Simulation summary

Br$_3$Cl$_2$IIn$_2$Mg$_2$ in Fmmm was studied in r2SCAN meta-GGA, where its volume of the unit cell equals 1167 Å³, its number of formula units Z equals 4 and its volume per atom equals 29.19 Å³.
Within DFT-LDA, RhSn2 in Fm-3m is found to have a volume of the unit cell (12 atoms) of 247.0 Å³.
vanadium antimonate in Pbcn was studied in r2SCAN meta-GGA, where its volume of the unit cell equals 323.0 Å³ and its number of formula units Z equals 4.
Within rev-vdW-DF2, orthorhombic InS in Pnnm is found to have a volume of the unit cell (Z = 4) of 189.7 Å³.
Within DFT (PBEsol), ordered Cd$_{0.6}$Hg$_{0.4}$Se in R3m is found to have a volume of the unit cell (hexagonal axes, 30 atoms) of 852.3 Å³.
AlCa$_2$NbS$_6$ in R3 was studied in PET-OMat-S (machine-learned potential), where its volume of the unit cell (hexagonal axes, 30 atoms) equals 714.4 Å³.
Within r2SCAN+D4, praseodymium oxyiodide in P4/nmm is found to have a volume of the unit cell (6 atoms) of 158.2 Å³.
Within r2SCAN meta-GGA, Ga$_3$Zr in Pm-3m is found to have a volume of the unit cell of 68.48 Å³ and a number of atoms in the cell of 4.
Within r2SCAN+rVV10, F$_2$K$_2$O$_5$P$_2$ in C2/c is found to have a volume of the unit cell of 656.9 Å³, a number of atoms in the cell of 44 and a volume per atom of 14.93 Å³.
C$_7$Cl$_9$N in Fdd2 was studied in r2SCAN+D4, where its volume of the unit cell equals 2838 Å³, its number of formula units Z equals 8 and its volume per atom equals 20.87 Å³.
Within r2SCAN meta-GGA, F$_6$Hg$_3$P in P-31m is found to have a volume of the unit cell of 161.4 Å³ and a number of formula units Z of 1.
Pd$_2$ZnZr in P6$_3$/mmc was studied in r2SCAN meta-GGA, where its volume of the unit cell (8 atoms) equals 135.5 Å³.
Al$_2$C$_2$Sr in P-3m1 was studied in LAK, where its volume of the unit cell equals 71.22 Å³ and its number of atoms in the cell equals 5.
bismuth monoselenide in Cmcm was studied in r2SCAN+D4, where its volume of the unit cell (8 atoms) equals 221.5 Å³.
CsCl-type cobalt aluminide was studied in DFT (PBEsol), where its volume of the unit cell equals 22.49 Å³, its number of formula units Z equals 1 and its volume per atom equals 11.24 Å³.
rhombohedral potassium niobium oxide was studied in DFT (PBE), where its volume of the unit cell (hexagonal axes) equals 202.7 Å³ and its number of formula units Z equals 3.
CLa$_3$Sb in Pm-3m was studied in MACE-MPA-0 (machine-learned potential), where its volume of the unit cell equals 134.9 Å³, its number of formula units Z equals 1 and its volume per atom equals 26.98 Å³.
Within r2SCAN+rVV10, BaGa in Cmcm is found to have a volume of the unit cell (Z = 4) of 273.2 Å³.
Se$_2$SnTeZn$_2$ in I4/mmm was studied in PET-OMat-S (machine-learned potential), where its volume of the unit cell equals 293.4 Å³ and its number of formula units Z equals 2.
Within DFT (PBEsol), Zr2MoRh in P4/mmm is found to have a volume of the unit cell of 70.31 Å³, a number of atoms in the cell of 4 and a volume per atom of 17.58 Å³.
Within r2SCAN meta-GGA, MgSb2O in Pmna is found to have a volume of the unit cell of 490.1 Å³ and a number of atoms in the cell of 24.
O$_5$Ti$_4$ in I4/m was studied in PET-OMat-S (machine-learned potential), where its volume of the unit cell equals 183.9 Å³, its number of atoms in the cell equals 18 and its volume per atom equals 10.22 Å³.
Within MACE-MPA-0 (machine-learned potential), BaCu2P2 in I4/mmm is found to have a volume of the unit cell (Z = 2) of 197.0 Å³ and a volume per atom of 19.70 Å³.
Within r2SCAN meta-GGA, nickel germanide in Pmmn is found to have a volume of the unit cell of 51.91 Å³ and a number of formula units Z of 2.
BeZnSi2Bi4 in I-4 was studied in PET-MAD-S 1.6 (machine-learned potential), where its volume of the unit cell equals 464.2 Å³, its number of atoms in the cell equals 16 and its volume per atom equals 29.02 Å³.
Within LAK, CsCl-type InLa in Pm-3m is found to have a volume of the unit cell of 66.58 Å³, a number of formula units Z of 1 and a volume per atom of 33.29 Å³.
Within r2SCANh, ZnO2 in Pa-3 is found to have a volume of the unit cell (12 atoms) of 114.7 Å³.
Within PET-OMAD-S (machine-learned potential), AgAl3 in Pmmn is found to have a volume of the unit cell (8 atoms) of 129.3 Å³.
Within r2SCAN meta-GGA, Be$_2$C$_2$Sc in P-3m1 is found to have a volume of the unit cell of 91.50 Å³, a number of atoms in the cell of 10 and a volume per atom of 9.150 Å³.
AlCuHf$_2$ in Amm2 was studied in HSE06 hybrid DFT, where its volume of the unit cell (8 atoms) equals 146.3 Å³ and its volume per atom equals 18.29 Å³.
Within PBEsol+D3, AlBa$_2$OSr in P4/mmm is found to have a volume of the unit cell of 147.7 Å³, a number of formula units Z of 1 and a volume per atom of 29.53 Å³.
Within DFT-LDA, Ba$_3$Sn$_8$ in P-3m1 is found to have a volume of the unit cell (Z = 1) of 384.1 Å³.